First-principles data

| Formula | Symmetry | Theory | V/N [Å³/atom] |
|---|---|---|---|
| ZnCuZr | P-6m2 | r²SCAN | 15.8 |